Simulation summary

| compound | symmetry | functional | reflectivity at 450 nm [%] | reflectivity at 550 nm [%] | reflectivity at 633 nm [%] | reflectivity at 650 nm [%] |
|---|---|---|---|---|---|---|
| SrPdIn3 | I4mm | r2SCAN meta-GGA | 49 | 58 | 71 | 72 |